Calculated properties

1. Ba3SrS4 in P4/mmm, (001) surface, ending in BaS over BaS and SrS, from the bulk band edges: r2SCAN+rVV10 surface ionization potential 4.60 eV
2. naphthalene (C10H8), at p = 0.5 GPa: LDA electron band mass 3.42 m₀
3. Ti3Zn4 in R-3: r²SCAN titanium electric field gradient (V_zz) 2.90 ×10²¹ V/m², EFG asymmetry parameter η at the Ti site 0.65, Ti quadrupolar coupling constant C_Q (absolute value) 17.3 MHz, maximum titanium nuclear quadrupole resonance (NQR) frequency 3.55 MHz
4. In(TeO3)F in P21/c, neutral missing Te atom (v_Te), Te-rich: r2SCAN+rVV10 E_f 6.96 eV
5. Ho3ONSe2 in C2/m: r2SCAN+rVV10 formation enthalpy -2.65 eV/atom
6. CoS in P63/mmc, on the lattice of TaS: SevenNet-0 (machine-learned potential) lowest optical phonon frequency at Γ (imaginary shown as negative) -272.5 1/cm
7. SrCu2O3 in Cmmm: r²SCAN formation enthalpy -1.54 eV/atom
8. Ti2Ru3Si in Cmmm: r²SCAN worst-axis resistivity scaling figure of merit ρ_0 × λ 51.5 ×10⁻¹⁶ Ω m²
9. yttrium bromide (YBr3) in R-3: HSE06+D3 C33 10.82 GPa, C44 2.19 GPa, Poisson's ratio (Hill) 0.290
10. TlTiO(PO4) in Pna21: PBE+D3 (remark: D3 may have made this false) formation enthalpy -2.38 eV/atom
11. ZrV4Mo in F-43m: PBEsol lowest optical phonon frequency at Γ (imaginary shown as negative) 173.6 1/cm
12. sodium trithiophosphate (Na3POS3) in Cmc21, (100) slab, Na termination above S: r²SCAN Δz of surface Na (positive away from the slab center) -0.27 Å
13. Ca2MnCu3Ge4 in P-4m2: r²SCAN μ_0M 0.22 T, Fermi-level spin polarization 22 %
14. CaMnRhP2 in I-4m2, +1% strain applied along the [100] axis: HSE06 lowest optical phonon frequency at Γ (imaginary shown as negative) 178.4 1/cm
15. ErSb (100) grown on YPtSb (100): r2SCAN+rVV10 (remark: this method failed a lab check: work of separation) separation work 1.41 J m-2
16. HfO2/Au interface: r2SCAN with HSE06 band edges (remark: a learned potential made the glass; doubtful) E_F − E_v at the interface 2.95 eV
17. calcium manganite (CaMnO3) in I4/mcm: r2SCAN+U calcium electric field gradient (V_zz) -3.18 ×10²¹ V/m², EFG asymmetry parameter η at the Ca site 0.01, Ca quadrupolar coupling constant C_Q (absolute value) 3.14 MHz, maximum calcium nuclear quadrupole resonance (NQR) frequency 0.672 MHz, manganese electric field gradient (V_zz) 1.38 ×10²¹ V/m², EFG asymmetry parameter η at the Mn site 0.47
18. CrAsSe in P213: r²SCAN average spin moment per Cr atom including induced moments 3 Bohr magnetons
19. Sr2ZnTeO6 in C2/m: r²SCAN ion-clamped dielectric constant 3.92, ionic contribution to the dielectric constant 12.9, refr. index 1.98, optical anisotropy Δn 0.013, electronic zero-frequency reflectivity R(0) 0.108, electronic polarizability 14.8 Å³ per formula unit
20. Ni2HfGeO6 in R3, at T = 600 K: r2SCAN+U phonon thermal conductivity (κ_ph) 5.3 W/m-K, lattice thermal conductivity κ_pure of isotopically pure material 5.4 W/m-K, lattice contribution to the thermal conductivity with 100 nm grains 3.6 W/m-K, lattice component of thermal diffusivity 1.4 mm²/s, volumetric specific heat at constant volume 3.71 MJ/(m³ K), anharmonic phonon linewidth as a percentage of phonon frequency (weighted by heat capacity) 3.6
21. CuMn2CrO6 in P1: r2SCAN+U (remark: may be too low, without LO-TO splitting) highest phonon frequency ω_max 643 1/cm
22. AgPbAsS3 in P21/c: r²SCAN stiffness coefficient c11 54.3 GPa, stiffness coefficient c12 28.9 GPa, stiffness coefficient c13 27.1 GPa, stiffness coefficient c22 50.3 GPa, stiffness coefficient c23 28.5 GPa, stiffness coefficient c33 41.2 GPa
23. Fe6Ge2N in P4/mmm: r²SCAN fractional change in magnetic moment per fractional change in volume 0.80, bulk modulus (K) 155 GPa
24. Zn(NH3)2(NH2)Br in P21/c: r2SCAN + spin-orbit coupling VB spin splitting 0.00 meV, valence-band spin-splitting coefficient α 0.00 eV Å, conduction-band spin splitting Δ_c 0.00 meV, conduction-band spin-splitting coefficient α 0.00 eV Å
25. InAl2As3 in Cc, As vacancy, site 4a at 0.14 0.09 0.39, in the growth that favours it most: r2SCAN+rVV10 with HSE06 band edges ΔE_f(q = -3) with the Fermi energy at the VBM 7.57 eV
26. Nd3Zn11 in Immm: r²SCAN elastic shear modulus 38.6 GPa, elastic modulus (E) 99.4 GPa, Poisson's ratio 0.29, theoretical density 7.41 g/cc, bulk modulus (K) 77.8 GPa, universal anisotropy index (5G_V/G_R + K_V/K_R − 6) 0.63
27. Sc2MgHf in P4/mmm: r²SCAN reflectivity (450 nm) 47 %, reflectivity (550 nm) 60 %, reflectivity (633 nm) 58 %, reflectivity (650 nm) 56 %
28. Li8N2Se in I41md: GW (G0W0 from r2SCAN) calculated minimum direct band gap 3.60 eV, quasiparticle renormalization factor Z at the VBM 0.75, renormalisation factor Z at the conduction-band minimum 0.80, calculated fundamental gap including spin–orbit effects 3.59 eV, calculated lowest direct bandgap including spin-orbit interaction 3.59 eV
29. CsErCdTe3 in Cmcm, Cd-on-Cs antisite defect (Cd_Cs): r2SCAN+rVV10 with HSE06 band edges (remark: 4f levels left out) ε(+/0) − E_v 0.61 eV, E_c − ε(+/0) 1.59 eV, ε(0/-) − E_v 0.93 eV, E_c − ε(0/-) 1.26 eV
30. Zn3SnS4 in P4/mmm: r²SCAN density of states within about 0.2 eV of the Fermi energy 0.136 states/eV per atom
31. Al7BN8 in Cm: r²SCAN Al 3p PDOS per atom integrated over occupied states 0.8, normalized first moment of the occupied Al 3p projected density of states about the VBM -3.15 eV, B 2p PDOS per atom integrated over occupied states 1.3, normalized first moment of the occupied B 2p projected density of states about the VBM -3.78 eV, N 2p PDOS per atom integrated over occupied states 4.5, normalized first moment of the occupied N 2p projected density of states about the VBM -2.51 eV
32. sodium orthotantalate (Na3TaO4) in I-42m: HSE06 electron band mass 0.60 m₀